Computed values

r2SCAN+rVV10 run on UGe3S6 [P21/m] finished: conventional cell volume = 461.6 Å³, number of formula units Z = 2
r²SCAN run on Hg3Zn3SeS3Te2 [Cm] finished: conventional cell volume = 629.3 Å³, number of atoms in the cell = 24
vdW-DF2 run on tetragonal In₄GaAs₂Sb₃ [I4̄m2] finished: conventional cell volume (20 atoms) = 712.2 Å³, volume per atom = 35.61 Å³
r²SCAN run on cubic Ag₂Rb₆OS [Fm3̄m] finished: conventional cell volume = 1676 Å³, number of atoms in the cell = 40
GGA-PBE run on hexagonal cesium tellurite [P6₃] finished: conventional cell volume (Z = 2) = 337.4 Å³
PBEsol+D3 run on trigonal Cu₂SrBaSi₂ [P3̄m1] finished: conventional cell volume = 135.4 Å³, number of formula units Z = 1
r²SCAN run on tetragonal AgLi₂F₆ [P4₂/mnm] finished: conventional cell volume = 201.8 Å³, number of formula units Z = 2
rev-vdW-DF2 run on tetragonal Pd₅Y₂Si₂ [P4/mmm] finished: conventional cell volume = 153.2 Å³, number of formula units Z = 1
r²SCAN run on monoclinic TmNaP₂O₇ [C2] finished: conventional cell volume (22 atoms) = 278.7 Å³
r²SCAN run on YZrZn2 [P4/mmm] finished: conventional cell volume = 81.19 Å³, number of formula units Z = 1, volume per atom = 20.30 Å³
r²SCAN run on cubic Sc₄CdZnO₈ [F4̄3m] finished: conventional cell volume = 704.0 Å³, number of formula units Z = 4
PET-OMat-S (machine-learned potential) run on tetragonal InAlMn₂ [P4/mmm] finished: conventional cell volume = 60.93 Å³, number of formula units Z = 1
GGA-PBE run on rhombohedral BaHfB₂O₆ [R3̄] finished: conventional cell volume (hexagonal axes, Z = 3) = 402.0 Å³
MACE-MPA-0+D3(BJ) (machine-learned potential) run on chalcopyrite lithium aluminum telluride finished: conventional cell volume = 462.0 Å³, number of atoms in the cell = 16, volume per atom = 28.87 Å³
r2SCAN+SOC run on TiRuGa [P-62m] finished: conventional cell volume (9 atoms) = 132.0 Å³
r2SCAN+rVV10 run on LiTlPaSe3 [P21/m] finished: conventional cell volume (12 atoms) = 340.6 Å³, volume per atom = 28.38 Å³